Simulation summary

the study of adsorption in BEEF-vdW (on RPBE's structures) gives Fe2P-type Pt2Ge(11-21) a spread of the adsorption energy of CO over BEEF-vdW's ensemble of 0.19 eV.